First-principles data

formula & symmetry & functional & remark & result \\
\hline
tetrapotassium divanadate & C2/m & r²SCAN & - & energy above hull (E$_{hull}$) 0.0 meV per atom; crystal binding energy relative to isolated atoms 4.98 eV/atom; mass density 2.72 g/cc \\
TmDyK$_2$Se$_4$ & P2/m & r²SCAN+rVV10 & 4f levels left out & energy above hull (E$_{hull}$) 1 meV per atom; mass density 5.38 g/cc \\
AmNa$_2$F$_6$ & P$\bar{1}$ & r²SCAN & - & energy above hull (E$_{hull}$) 0.0 meV per atom; crystal binding energy relative to isolated atoms 4.42 eV/atom; mass density 5.99 g/cc; formation energy with SOC -3.385 eV/atom \\
CH5N5O & Fdd2 & r²SCAN+rVV10 & - & energy above hull (E$_{hull}$) 155 meV per atom; crystal binding energy relative to isolated atoms 4.13 eV/atom; mass density 1.65 g/cc \\